Calculations on La3UO6Cl3 in P63/m (at 300 K) with r²SCAN yield a median group velocity of heat-carrying phonons along the direction of lowest thermal conductivity of 1.5 km s⁻¹ and a median phonon scattering time for heat-carrying modes in the direction of poorest heat conduction of 7.6 ps.
Calculations on KYbSiS4 in P21 (at 300 K) with r²SCAN yield a median v_g (heat carriers, highest-κ direction) of 1.8 km s⁻¹ and a median phonon scattering time for heat-carrying modes in the direction of best heat conduction of 8.2 ps.
Calculations on SrNiOS in P4/nmm (at 300 K) with r²SCAN yield a median group velocity of heat-carrying phonons along the direction of lowest thermal conductivity of 2.0 km s⁻¹ and a median phonon scattering time for heat-carrying modes in the direction of poorest heat conduction of 5.1 ps.
Calculations on BaNi₂V₂O₈ in R3̄, rhombohedral (600 K) with r2SCAN+U yield a median group velocity of heat-carrying phonons along the direction of lowest thermal conductivity of 1.9 km s⁻¹ and a median phonon scattering time for heat-carrying modes in the direction of poorest heat conduction of 4.8 ps.